Computed values

With HSE06, we obtain for Ba2Sb2Se5 (P-3m1) a computed least direct gap of 0.76 eV.
With HSE06, we obtain for Y2BeO4 (#62) a computed least direct gap of 5.77 eV.
Calculations on K2CrCl6 (#225) with r2SCAN+U yield a computed least direct gap of 0.10 eV.
With HSE06, we obtain for NaAu3Te2 (#164) a computed least direct gap of 1.80 eV and a density of 7.52 g/cm³.
Calculations on tetragonal Tl3PbBr5 with HSE06 yield a computed least direct gap of 3.50 eV.
With HSE06, we obtain for Sc4Sn3S12 (P2/m) a computed least direct gap of 2.07 eV.
With HSE06, we obtain for ordered chalcopyrite ZnSnP2 a computed least direct gap of 1.74 eV. In the lab, ZnSnP2 (I-42d) shows a band gap of 1.45 eV (chalcopyrite, 300 K, direct, undoped).
Calculations on Zn2B2O5 (#8) with HSE06 yield a computed least direct gap of 5.22 eV.